DFT results

At the r²SCAN level, ThCoSi3 (I4mm) shows a B$_{0}$ of 140 GPa.